PET-OMAD-S (machine-learned potential) predicts that ordered TaMo0.75W0.25 (P4/mmm) has a shear modulus (Hill average) of 54.93 GPa, a Young's modulus (Hill average) of 152.1 GPa, an elastic constant C11 of 314.1 GPa, an elastic constant C12 of 172.0 GPa, an elastic constant C13 of 171.9 GPa and an elastic constant C33 of 314.3 GPa.
HSE06 hybrid DFT gives K2TiBr4I2 (C2/m) an onset of strong absorption (10 per μm) of 2.562 eV, a reflectance at 589 nm of 14.68 %, a refractive index at 589 nm of 2.242, an extinction coefficient at 589 nm of 0.000, a refractive index at 193 nm of 1.935 and an extinction coefficient at 193 nm of 0.504.